Calculated properties

[r²SCAN+DMFT at 600 K with J = 1.1 eV and a fixed double counting] Ba2Mn3GaGeAs3 (P1, no. 1), j: 1.1, double counting: fixed, bands: r2scan, kelvin: 600 (remark: sensitive to the assumed scattering): DMFT-calculated S²/ρ in the PM phase at 600 K = 0.0 μW/(cm K²)